We ran GGA-PBEsol on barium peroxide (BaO₂) (I4₁/amd) (remark: doubtful) and found that its unit cell volume is 293.7 Å³ and its number of atoms in the cell is 12. When MoRh3Al2 (P4/mmm) is calculated with HSE, the unit cell volume (Z = 1) is 80.65 Å³. When BaSrCaLaTe₄ (P2/m) is calculated with HISS, the unit cell volume (Z = 1) is 290.5 Å³. When FeIr6Co (P4/mmm) is calculated with MACE-MPA-0 (machine-learned potential) (remark: not the ground state), the unit cell volume (Z = 1) is 110.8 Å³.